Computed values

Formula	Symmetry	Method	Remark	Result
CuNi3In2	P-6m2	PBEsol	-	cell volume 92.23 Å³; number of atoms in the cell 6; volume per atom 15.37 Å³
Pt2AuPd5	I4/mmm	EAM (force field)	-	cell volume 238.6 Å³; number of formula units Z 2
NH4CuMoS4	I-4, no. 82	r²SCAN+rVV10	-	cell volume (Z = 2) 339.9 Å³
TiFeCuIn	F-43m, no. 216	LDA	not the ground state	cell volume (Z = 4) 218.8 Å³